Simulation summary

Calculations on hexagonal BaCl2 with GGA-PBEsol yield a static k value of 11.6. In the lab, BaCl2 (Pnma) shows a static permittivity of 11.4 (293 K, anhydrous). Calculations on the orthorhombic BaSiO3(001)/triclinic HfZrO4(110) [baddeleyite (110)] heterointerface with r2SCAN+rVV10 with HSE06 band edges yield a barrier height for holes going from BaSiO3 to HfZrO4 of -1.13 eV and a barrier height for electrons going from HfZrO4 to BaSiO3 of -0.04 eV. With r²SCAN, we obtain for Sc3IrC4 in C2/m, no. 12 a ΔH_f of -0.63 eV atom⁻¹. Calculations on ThMgSn in I4/mmm with r²SCAN yield a DOS at E_F with SOC of 0.39 per eV per atom. Calculations on K4BeP2 in R-3m, no. 166 with r2SCAN+rVV10 yield a pressure derivative of the band gap of 151 meV/GPa, a theoretical volumetric deformation potential of the energy gap of -3.02 eV, a theoretical direct band gap deformation potential ∂E_g,dir/∂ln V of -3.34 eV and a hydrostatic bulk modulus of 19.9 GPa. Calculations on Sr2RhAuIn4 in Amm2, no. 38 with r²SCAN yield a resistivity–mean free path product along the worst axis of 27.1 ×10⁻¹⁶ Ω m². With r²SCAN, we obtain for the Nb 3d core level of D022 NbAl3 in I4/mmm (reference: niobium, in space group 229) a binding energy relative to the Fermi level of 202.80 eV, a core-level shift of 0.50 eV, an initial-state contribution to the binding energy shift of 0.36 eV and a BE shift due to core-hole screening of 0.14 eV. Calculations on the Ga3AlN4 (11-1) surface in Cm, no. 8 (top layer Ga2N2, then GaAlN2, from the bulk band edges) with r²SCAN yield an E_vac − E_CBM of 3.13 eV. Calculations on a vacancy on the Te sublattice (V_Te) in HgCd7Te8 in F-43m, no. 216 (Wyckoff 16e, x = 0.87, y = 0.87, z = 0.87) with r2SCAN+rVV10 with HSE06 band edges (remark: further charges may be stable) yield an E(2+/0) - E_VBM of 0.49 eV and an E_CBM - E(2+/0) of 0.79 eV. With PET-OMat-S (machine-learned potential), we obtain for Ti2Fe4AlGa in Pmma, no. 51 (2:2 superlattice) a cell volume per atom of 12.5 Å^3/atom. With r²SCAN, we obtain for CaAuInGa in Amm2, no. 38 an elastic shear modulus of 37.9 GPa, a modulus of elasticity of 95.9 GPa, a Poisson's ratio (μ) of 0.26, a density ρ of 8.10 g/cm³, a hydrostatic bulk modulus of 67.3 GPa and a universal anisotropy of 0.45. With GGA-PBEsol, we obtain for WPt3 in P63/mmc, no. 194 a lowest zone-centre optic mode frequency (negative when imaginary) of 76.76 1/cm. Calculations on CdZn3O4 in Pmn21, no. 31 with r2SCAN shifted to the HSE06 gap yield a n(0) of 2.04, an ε_inf of 4.15, a real part of the complex refractive index at 589 nm of 2.38, a Δn (long-wavelength limit) of 0.006, a birefringence at a wavelength of 589 nm of 0.042 and an absorption threshold for vertical transitions at α = 1 μm⁻¹ of 2.00 eV. Calculations on CaLa4Y5 in C2/m, no. 12 with r²SCAN yield a cohesive energy of the solid of 3.79 eV atom⁻¹ and a density ρ of 4.80 g/cm³. Calculations on an amorphous solid of 5.0% Li2O, 95.0% GeO2 by moles with r2SCAN+rVV10 (remark: a learned potential made the glass; the cells have voids) yield an electronic contribution to the dielectric constant of 2.63 and a static dielectric constant of 6.34. Calculations on Sc5SiS4 in I4/m with MS1 yield a theoretical band gap of 0.00 eV.